Sc2Se3 [R-3m]
functional: r2SCAN+rVV10
phonon entropy at 50 K: 17.0 J/(mol K)
phonon entropy at 100 K: 57.0 J/(mol K)
phonon entropy at 200 K: 123.5 J/(mol K)
phonon entropy at 298 K: 169.0 J/(mol K)
phonon entropy at 600 K: 253.5 J/(mol K)
phonon entropy at 1000 K: 316.5 J/(mol K)

MoAl4 [No. 87]
functional: PBEsol+DMFT
γ_el: 8.010 mJ/(mol K²)

ScMnP [No. 62]
functional: DFT-r2SCAN
hull distance: 26 meV/atom
cohesive energy: 4.65 eV/atom
density of states at the Fermi level: 0.26 per eV per atom
unrenormalized Sommerfeld coefficient γ_0: 1.80 mJ/(mol K²)
volumetric mass density: 4.73 g cm⁻³

Zr3BN5 [No. 55]
functional: PET-MAD, harmonic, at constant volume, on a structure that the potential relaxed and DFT didn't
MLIP harmonic C_V(298 K): 153.9 J/(mol K)